Simulation summary

- WInO4 (Cmmm), +3% biaxial strain in the (001) plane, other dimensions held: r²SCAN N(E) within ~0.2 eV of EF 0.186 states/eV per atom, energy relative to the unstrained structure 29.16 meV atom⁻¹, mean in-plane normal stress in the tension-positive convention 11.98 GPa
- BaReN3 (Cmcm), on the lattice of BaMnN3: PBEsol N(E) within ~0.2 eV of EF 0.270 states/eV per atom